## Mg₁₄FeZn in Amm2
r2SCAN results
energy above the convex hull: 89 meV per atom
E_coh: 1.81 eV atom⁻¹
Fermi-level density of states: 0.40 per eV per atom
Sommerfeld parameter γ from the bare DOS at E_F: 15.2 mJ/(mol K²)
mass per unit volume: 2.28 g/cc

## LaAgAl₅ in P4/mmm
r2SCAN results
energy above the convex hull: 180 meV per atom
E_coh: 3.69 eV atom⁻¹
Fermi-level density of states: 0.35 per eV per atom
Sommerfeld parameter γ from the bare DOS at E_F: 5.74 mJ/(mol K²)
mass per unit volume: 4.44 g/cc